Computed values

tantalum hemicarbide (I4/mcm, #140)
functional: PET-MAD-S 1.6 (machine-learned potential)
formation energy: -0.16 eV/atom
experiment: Ta2C (P-3m1): formation enthalpy = -197.5 kJ/mol (298 K)

Ag2PdCl2F2 (Cmce, #64)
functional: r²SCAN
mean Bader basin volume (Ag): 19.6 Å³
mean Bader basin volume (Pd): 18.5 Å³
mean Bader basin volume (Cl): 24.5 Å³
mean Bader basin volume (F): 14.0 Å³

SnSi7 (P-4m2)
functional: HSE12s
computed band gap: 0.79 eV

Sr2YOsO6 (strontium yttrium osmium oxide) (P2_1/c, #14)
functional: HSE06
computed band gap: 2.17 eV